Calculated properties

Compound; Space group; System; Method; Lowest ω_opt(Γ) (< 0 if imaginary) [cm^-1]; ε_∞ (isotropic average); Isotropically averaged refractive index n(λ → ∞)
CaZn7O8; P3m1; +0.75% biaxial strain in the (10-10) plane; r²SCAN; 84.11; 4.166; 2.041